Computed values

IrAgTeO6 in P-31c (T = 300 K) was studied in r2SCAN, where its cubic force at classical thermal amplitudes (% of harmonic) equals 15, its four-phonon percentage of the total scattering rate of heat-carrying phonons equals 11 and its wave-like tunneling share of κL in percent equals 4.

Within PBEsol, the tungsten molybdenum nitride W3MoN4 in P3m1 is found to have a lattice parameter a of 2.895 Å, a unit-cell edge length c of 12.71 Å, a mass density of 12.66 g/cm^3 and a mean NN distance of 1.983 Å.

the magnesium scandium bromide MgSc2Br6 in C2/m was studied in r²SCAN+rVV10, where its theoretical Eg (direct) equals 0.35 eV.

Within r2SCAN, NiEuIO6 in P312 is found to have a resistivity × MFP, worst axis of 243 ×10⁻¹⁶ Ω m² and a degree of spin polarization of the current of 100 %.

Within r²SCAN+U, the barium plutonium niobium oxide Ba4PuNb3O12 in Im-3m is found to have a minimum niobium–oxygen bond distance d_min of 1.96 Å, a minimum plutonium–oxygen bond distance d_min of 2.24 Å and a minimum barium–oxygen bond distance d_min of 2.97 Å.

Within r²SCAN shifted to the HSE06 gap, the cesium strontium magnesium fluoride Cs4SrMg3F12 in R-3m is found to have a direct-transition absorption onset at α = 1 × 10⁴ cm⁻¹ of 9.12 eV, a theoretical absorption threshold measured from the band-gap energy of 0.16 eV, a direct-transition absorption onset at α = 10 × 10⁴ cm⁻¹ of 9.99 eV, a direct contribution to the absorption coefficient at 589 nm of 0.00 per μm and a η_max of an ideal 0.5 μm thick solar cell (direct transitions only) of 0.0 %.

the potassium vanadium oxide K3V3O8 in P-3m1 was studied in r²SCAN+U, where its G equals 36 GPa and its Young modulus equals 90 GPa.

the gallium bismuth arsenide Ga4Bi3As in R3m was studied in r²SCAN+rVV10, where its fraction of incident sunlight absorbed by an opaque specimen equals 56 %, its visible light transmittance of a 10 nm film equals 31 %, its hyperbolic bandwidth equals 0.00 eV and its absorptive part ε2 of the interband dielectric function averaged from 800 to 2500 nm equals 12.

the barium strontium boride BaSrB12 in Fm-3m was studied in r2SCAN, where its volume-normalized absorption cross section of a small nanosphere in water (400–700 nm) equals 4.6 μm²/μm³ and its volume-normalized absorption cross section of a small nanosphere in water (700–1350 nm) equals 0.05 μm²/μm³.

Within r2SCAN, Y3Au4Al7 intermetallic in C2/m is found to have a n(Y 4d) per atom summed over filled states of 2.2, an EF-referenced center of mass of the occupied Y 4d partial DOS of -2.50 eV, a n(Au 5d) per atom summed over filled states of 9.5, an EF-referenced center of mass of the occupied Au 5d partial DOS of -5.82 eV, a n(Al 3p) per atom summed over filled states of 2.3 and an EF-referenced center of mass of the occupied Al 3p partial DOS of -3.46 eV.

MgCd2OsO6 in P21/c was studied in r2SCAN, where its magnitude of the spin contribution to the osmium magnetic moment in the presence of SOC equals 0.78 Bohr magnetons.

Within PBEsol, the barium scandium oxide Ba3Sc4O9 in R-3 is found to have a theoretical smallest direct gap of 3.628 eV.

Within revTPSS, Sr2Au3Zn2 intermetallic in Cmcm is found to have a magnetic moment of 0.0 Bohr magnetons per atom.

the lead tin zinc sulfide Pb2SnZnS4 in Pm was studied in HSE06, where its strong optical absorption onset E_onset at 10 μm⁻¹ equals 2.703 eV, its R at 589 nm equals 23.44 %, its index of refraction at 589 nm equals 2.877, its extinction coefficient at 589 nm equals 0.000, its index of refraction at 193 nm equals 1.765 and its extinction coefficient at 193 nm equals 1.978.

the mercury gold fluoride HgAu2F8 in P4/mcc was studied in r2SCAN, where its rms atomic displacement of mercury per Cartesian direction at 0 K equals 0.036 Å, its rms atomic displacement of gold per Cartesian direction at 0 K equals 0.036 Å and its rms atomic displacement of fluorine per Cartesian direction at 0 K equals 0.069 Å.

Co2Ge2STe3 in R3m was studied in PBEsol, where its lowest zone-center optical phonon frequency (negative if imaginary) equals 26.22 1/cm.